Simulation summary

| formula | symmetry | system | functional | result |
|---|---|---|---|---|
| Cs4La3SmSe8 | R-3m | - | r2SCAN+rVV10 | E above hull 3 meV atom⁻¹; density 5.11 g cm⁻³ |
| quicklime | - | substitutional Co impurity at the Ca site, in the growth that favours it most | r2SCAN with HSE06 band edges | formation energy (E$_F$ = E$_g$/2) 0.92 eV |
| cubic Ba$_4$TiBi$_4$ | P$\bar{4}$3n | - | r2SCAN+rVV10 | NN Ti–Bi separation 2.73 Å; NN Ba–Bi separation 3.56 Å |
| CrS2 | R3m | - | r2SCAN+rVV10 | separation of the two highest valence bands in the VBM spin channel 0.02 eV |